Simulation summary

At the PBEsol level, PtTe [P63/mmc, #194] shows a cell volume V of 85.55 Å³, a number of atoms in the cell of 4 and a volume per atom of 21.39 Å³.
At the vdW-DF2 level, Mg2Si [P-62m, #189] shows a cell volume V (Z = 3) of 182.0 Å³.